YIr3B [Pm-3m] by r2SCAN => modulus of rigidity 115 GPa, modulus of elasticity in tension 297 GPa, negative ratio of transverse to axial strain 0.29, calculated density 15.2 g/cm3, modulus of hydrostatic compression 236 GPa, universal elastic anisotropy index 0.31